PBEsol predicts that monoclinic La5YAs6 [C2/m] has a unit cell volume (24 atoms) of 664.9 Å³.
HSE06 gives rhombohedral InAl3AsSb3 [R3m] a unit cell volume (hexagonal axes) of 698.1 Å³ and a number of formula units Z of 3.
PBE gives Au2BiSn [P-6m2] a unit cell volume (4 atoms) of 101.2 Å³.
PBE gives tetragonal HfSiO4 [P-421m] a unit cell volume (Z = 2) of 123.4 Å³ and a volume per atom of 10.28 Å³.